formula & symmetry & case & functional & electronic specific-heat coefficient γ [mJ/(mol K²)] \\
\hline
RuCa$_2$LiO$_6$ & I4/m & uniaxially strained by +1.6% along [110], zero transverse strain & PBEsol+DMFT & 22.03 \\